{"formula": "triiron aluminide", "sg": "Pm-3n", "xc": "DFT-r2SCAN", "ratio of absorption cross-section to particle volume for a small sphere suspended in water at wavelengths of 400 to 700 nm [μm²/μm³]": 18, "ratio of absorption cross-section to particle volume for a small sphere suspended in water at wavelengths of 700 to 1350 nm [μm²/μm³]": 5.0}
{"formula": "AuPSe4", "sg": "P-1", "case": "Bi substituting for Se (site 3 of 4), 1 in 24", "xc": "r²SCAN+D4", "remark": "doubtful: it includes the strain energy of another functional's geometry", "energy of substitution [eV]": 0.9}
{"formula": "Ca(BF4)3", "sg": "P63/m", "xc": "DFT-r2SCAN", "ρλ figure of merit along the worst transport axis [×10⁻¹⁶ Ω m²]": 645, "current spin polarisation P [%]": -100}
{"formula": "CsBiHgTe3", "sg": "Cmcm", "xc": "r²SCAN shifted to the HSE06 gap + SOC", "refractive index along the a axis at 589 nm": 4.35, "index of refraction for b-polarized light (589 nm)": 3.82, "c-axis refractive index at 589 nm": 3.20}
{"formula": "CsCdVO4", "sg": "P21", "xc": "DFT-r2SCAN", "mean Bader atomic volume of cesium [Å³]": 36.9, "mean Bader atomic volume of cadmium [Å³]": 17.6, "mean Bader atomic volume of vanadium [Å³]": 7.6, "mean Bader atomic volume of oxygen [Å³]": 18.1}
{"formula": "TaW5Mo", "sg": "Fmm2", "xc": "MACE-MPA-0 (machine-learned potential)", "atomic volume [Å³ per atom]": 16}
{"formula": "SrLa2GeN4", "sg": "Cmcm", "xc": "DFT-r2SCAN", "calculated V(∂Eg^dir/∂V) [eV]": 0.78, "bulk modulus under hydrostatic loading [GPa]": 107}
{"formula": "Bi2Se2S", "sg": "Pnma", "case": "selenium vacancy defect (VSe), 4c site (0.22, 0.25, 0.3)", "xc": "r²SCAN+rVV10 with HSE06 band edges", "remark": "further charges may be stable", "(2+/0) defect level above the top of the valence band [eV]": 1.28, "(2+/0) defect level below the bottom of the conduction band [eV]": 0.25}
{"formula": "AgNi(O2)2", "sg": "P-1", "xc": "r²SCAN+U", "C11 [GPa]": 241, "C12 [GPa]": 109, "C13 [GPa]": 82.3, "C22 [GPa]": 233, "C23 [GPa]": 86.2, "C33 [GPa]": 167}
{"formula": "PrNi2B2C", "sg": "I4/mmm", "xc": "DFT-r2SCAN", "formation energy from the elements [eV/atom]": -0.5}
{"formula": "Mg2Rh4ZnSi", "sg": "P4/mmm", "xc": "AM05", "calculated energy band gap [eV]": 0.0}
{"formula": "LaPt2Ge(110) surface", "sg": "Pnma", "case": "d_slab = 7.7 Å", "xc": "vdW-DF3-opt2", "D(E) averaged from about 0.2 eV below to about 0.2 eV above EF [states/eV per atom]": 0.495}